Simulation summary

r2SCAN+rVV10 shifted to the HSE06 gap predicts that KInBr₃ [P-3] has a n(E ⊥ c) at 589 nm of 1.94 and a RI at 589 nm (along c) of 2.08.
r2SCAN+rVV10 shifted to the HSE06 gap predicts that Cs₂Cu₂ZrS₄ [C222] has an index of refraction for a-polarized light (589 nm) of 2.43, an index of refraction for b-polarized light (589 nm) of 2.24 and a RI at 589 nm (along c) of 2.43.
r2SCAN shifted to the HSE06 gap+SOC gives Ba₂CdBiSb [Cmc2₁] an index of refraction for a-polarized light (589 nm) of 4.20, an index of refraction for b-polarized light (589 nm) of 4.10 and a RI at 589 nm (along c) of 4.32.
r2SCAN+U shifted to the HSE06 gap predicts that Fe₂(SeO₃)₃·H₂O [P2₁/c] has a refractive index n for 589 nm light polarised at 44° to the c axis of 1.89, an index of refraction for b-polarized light (589 nm) of 1.98 and a RI at 589 nm (vibration direction 17° from a) of 2.05.
r2SCAN+U shifted to the HSE06 gap gives SrCaCrF₇ [Pnma] an index of refraction for a-polarized light (589 nm) of 1.48, an index of refraction for b-polarized light (589 nm) of 1.47 and a RI at 589 nm (along c) of 1.49.
r2SCAN shifted to the HSE06 gap predicts that SrCuIrO6 [C2] has a refractive index n for 589 nm light polarised at 30° to the c axis of 2.77, a RI at 589 nm (vibration direction 43° from a) of 3.13 and a refractive index at 589 nm for light polarized at 27° to b of 3.48.
r2SCAN shifted to the HSE06 gap gives In₂O(TeO₃)₂ [C2/c] an index of refraction for b-polarized light (589 nm) of 2.04, a refractive index n for 589 nm light polarised at 18° to the c axis of 2.04 and a RI at 589 nm (vibration direction 43° from a) of 2.06.
r2SCAN+U+rVV10 shifted to the HSE06 gap predicts that KBa₂MnCl₈ [P-1] has a refractive index n for 589 nm light polarised at 32° to the c axis of 1.94, a RI at 589 nm (vibration direction 41° from a) of 2.33 and a refractive index at 589 nm for light polarized at 40° to b of 2.60.
r2SCAN+rVV10 shifted to the HSE06 gap predicts that Ra₃As₂S₈ [P-3m1] has a n(E ⊥ c) at 589 nm of 2.34 and a RI at 589 nm (along c) of 2.36.
r2SCAN shifted to the HSE06 gap predicts that MgGeB₂O₆ [C2/c] has a RI at 589 nm (vibration direction 31° from a) of 1.71, an index of refraction for b-polarized light (589 nm) of 1.74 and a refractive index n for 589 nm light polarised at 54° to the c axis of 1.77.
r2SCAN+rVV10 shifted to the HSE06 gap predicts that Rb2SrBr4 [Pbam] has an index of refraction for a-polarized light (589 nm) of 1.68, an index of refraction for b-polarized light (589 nm) of 1.67 and a RI at 589 nm (along c) of 1.68.
r2SCAN shifted to the HSE06 gap+SOC predicts that Bi₃Se₂S₂Cl [C2/m] has a refractive index n for 589 nm light polarised at 51° to the c axis of 3.85, a RI at 589 nm (vibration direction 28° from a) of 4.84 and an index of refraction for b-polarized light (589 nm) of 5.11.